{"formula": "orthorhombic CsRbAgSb", "sg": "#40", "case": "+1.5% biaxial strain in the (001) plane", "xc": "DFT (PBEsol)", "wavenumber of the lowest-lying optical phonon at the Brillouin zone centre (negative if imaginary) [cm-1]": 30.02}